Computed values

At the r²SCAN level, Ni3Be2Zn (P4/mmm, no. 123) shows a phonon-limited resistivity at room temperature along the most conductive direction (r2SCAN, with any spin-orbit correction) of 5.37 micro-ohm cm. At the r²SCAN level, LaRh3B2 (P6/mmm, no. 191) shows a phonon-limited resistivity at room temperature along the most conductive direction (r2SCAN, with any spin-orbit correction) of 15.46 micro-ohm cm. At the r²SCAN level, CaCu5-type YCu5 (P6/mmm, no. 191) shows a phonon-limited resistivity at room temperature along the most conductive direction (r2SCAN, with any spin-orbit correction) of 5.47 micro-ohm cm. At the r²SCAN level, Y5SeS4 (I4/m) (spin-orbit: if heavy) shows a phonon-limited resistivity at room temperature along the most conductive direction (r2SCAN, with any spin-orbit correction) of 31.74 micro-ohm cm, a ρ_max/ρ_min over directions (r2SCAN, SOC-corrected where applicable) of 1.15, a phonon-limited resistivity at 77 K from the Ziman formula (r2SCAN, including any spin-orbit correction) of 6.58 micro-ohm cm, a r2SCAN phonon-limited temperature coefficient of resistivity α at room temperature with any correction for spin-orbit coupling of 0.352 % per K, a Drude momentum relaxation time of electrons at room temperature in r2SCAN, with any spin-orbit coupling correction included of 4.3 fs and a plasma frequency (r2SCAN, with any SOC correction) of 5.71 eV. At the r²SCAN level, La2Si3 (Imm2) shows a phonon-limited resistivity at room temperature along the most conductive direction (r2SCAN, with any spin-orbit correction) of 62.35 micro-ohm cm. At the r²SCAN level, WC-type VN shows a phonon-limited resistivity at room temperature along the most conductive direction (r2SCAN, with any spin-orbit correction) of 19.39 micro-ohm cm.